Simulation summary

1. S₄SbTl₃ in No. 217: r2SCAN+rVV10 volumetric mass density 6.36 g/cm3, E_compound − E_competing phases 27 meV atom⁻¹, atomisation energy per atom 3.13 eV per atom; vs experiment: S4SbTl3 (P1): density = 6.45 g/cm³ (X-ray density, X-ray diffraction)
2. Ag₂GeZn in No. 216: PBEsol+D3(BJ) N(E) within ~0.2 eV of E_F 0.392 states/eV per atom, mean Fermi speed 8.219 10⁵ m/s